Computed values

GdAuSe2 (P-421m) by r2SCAN meta-GGA => volume of the unit cell (Z = 2) 197.3 Å³, volume per atom 24.66 Å³